DFT results

Ag₉In₄ alloyed with Au at 7 of 36 Ag positions and Ga at 6 of 16 In positions | r2SCAN (remark: it fails the test of stability) | relative volume change upon formation from the pure elements -5.41 % | heat of formation -0.0763 eV/atom | energy with respect to the most stable combination of other phases 0.041 eV/atom
monoclinic MnAuI₆ (C2/m) | r2SCAN+U+rVV10 | E_hull 93 meV atom⁻¹ | density of states at the Fermi energy 0.47 per eV per atom | Sommerfeld constant without mass enhancement 8.88 mJ/(mol K²) | calculated density 5.53 g/cc | DFT+SOC formation energy -0.249 eV atom⁻¹
BaVNiAs2 (I-4m2) | PBEsol+DMFT | electronic specific heat coefficient 37.935 mJ/(mol K²)
cubic ZrRuSb (F4̄3m) | r2SCAN | E_hull 60 meV atom⁻¹ | energy of cohesion 5.51 eV atom⁻¹ | density of states at the Fermi energy 1.32 per eV per atom | Sommerfeld constant without mass enhancement 9.33 mJ/(mol K²) | calculated density 8.29 g/cc | DFT+SOC formation energy -0.661 eV atom⁻¹
amorphous In91W9 oxide | r2SCAN+rVV10 (remark: a learned potential made the glass) | S_vib at T = 300 K 2.71 k_B per atom | zero-point energy 61.7 meV atom⁻¹
monoclinic Fe₂PdO₅ (C2/c) | r2SCAN+U | constant-volume heat capacity at 50 K 14.4 J/(mol K) | constant-volume heat capacity at 100 K 52.0 J/(mol K) | constant-volume heat capacity at 200 K 114.4 J/(mol K) | constant-volume heat capacity at 298 K 148.8 J/(mol K) | constant-volume heat capacity at 600 K 184.0 J/(mol K) | constant-volume heat capacity at 1000 K 193.6 J/(mol K)
monoclinic V₂RuPt (C2/m) | r2SCAN | E_hull 39 meV atom⁻¹ | energy of cohesion 5.79 eV atom⁻¹ | density of states at the Fermi energy 0.39 per eV per atom | Sommerfeld constant without mass enhancement 3.64 mJ/(mol K²) | calculated density 12.05 g/cc | DFT+SOC formation energy -0.464 eV atom⁻¹
triclinic Co₄Sb₄Te₃S (P1) | PBEsol+DMFT | electronic specific heat coefficient 8.95 mJ/(mol K²)